We ran r2SCAN+rVV10 on Y(0001) on Ta2C(01−11) (anti-CdI2 structure) and found that its ideal work of separation (W_sep) is 2.99 J m⁻², its adhesion work (no more than twice the surface energy of the metal) is 2.42 J m⁻², its Young's contact angle is 0 deg and its interface distance d_int is 2.47 Å.
We ran HSE06+D3 on VNO2F6 (Cmmm, orthorhombic) (P = 1 GPa) and found that its maximum distance from N to its first-shell neighbors is 1.121 Å and its relative volume change is -5.373 %.
We ran DFT-r2SCAN on Zr2Mn5AlB2 (P4/mbm, tetragonal) and found that its product of resistivity and electron mean free path along the least favourable axis is 42.8 ×10⁻¹⁶ Ω m² and its spin polarization of the current is 38 %.
When Sn_As in orpiment (arsenic(III) sulfide) (4e site at (0.38, 0.18, 0.01), most favorable growth conditions for the defect) is calculated with r2SCAN+rVV10 with HSE06 band edges, the formation energy with the Fermi level at midgap is 0.97 eV.